Simulation summary

r2SCAN meta-GGA run on hexagonal NaEuPt6B2 in P6/mmm finished: volume = 15.4 Å³ per atom
r2SCAN meta-GGA run on monoclinic CdP8Te in P2 finished: density = 3.28 g/cm³, energy above competing phases = 22 meV/atom, cohesive energy = 3.13 eV/atom